PET-OMat-S (machine-learned potential) predicts that Mn3N2 (space group R-3c) has a volume of the unit cell (hexagonal axes, 30 atoms) of 276.4 Å³.
revPBE gives TiCoCuAl (space group Pmmm) a unit cell volume (Z = 1) of 53.75 Å³ and a volume per atom of 13.44 Å³.